Computed values

[derived from the RPA on the volume (on r2SCAN's orbitals)] CuInSiTe4 [I-4]: density by the RPA = 5.67 g/cm³